First-principles data

## amorphous Y2O3, Co on Y's site, mean over sites
HSE06 results
remark: this method failed its lab check; a learned potential made the glass
effective U for charge state 0: 1.23 eV
effective U for charge state -1: 2.25 eV

## amorphous SiO₂, S-on-O substitution, mean across sites
HSE06 results
remark: this method failed its lab check; a learned potential made the glass; HSE06 spreads holes too much in silica
effective U for charge state +1: 0.55 eV
effective U for charge state 0: 6.03 eV